## stannite copper zinc germanium selenide (I-42m)
r²SCAN results
unit cell volume: 348.3 Å³
number of atoms in the cell: 16

## In3Na5O4 (I4/mmm)
optB88-vdW results
unit cell volume (Z = 2): 417.9 Å³
volume per atom: 17.41 Å³

## In2NbMoS4 (Pmm2)
rev-vdW-DF2 results
unit cell volume (8 atoms): 165.2 Å³

## Ru2MnSb (Fm-3m)
GGA-PBE results
unit cell volume: 242.7 Å³
number of atoms in the cell: 16